First-principles data

At the GGA-PBE level, Tl3GaF6 [R-3] shows a magnetic moment per formula unit of 0.00 μB.
According to DFT-LDA, Ga3Co2Mn [P4/mmm] (remark: other calculations of this phase find no net moment) has a total magnetic moment of 2.59 μB per formula unit.
According to r²SCAN+U, SrCr3O13P3 [P21/m] has a magnetic moment of 3.0 μB/formula unit.
According to HSE12s, Mg2Pt3Fe [P4/mmm] (remark: another spin order may be lower) has a magnetic moment of 4.36 μB per formula unit.
According to GGA-PBEsol, Ga3Mn3C [Pbcm] has a net moment per formula unit of 0.08 μB.
According to r²SCAN, Ni19Ta4Ti3Te2 [P-4m2] has a magnetic moment of 0.00 μB/formula unit.
At the GGA-PBEsol level, BiTc3Zr4Ba [P4/nmm] shows a magnetic moment of 0.00 μB/formula unit.
At the r²SCAN+rVV10 level, CuZr2Hf3ScTe2 [Amm2] shows a total magnetic moment of 0.00 μB/formula unit.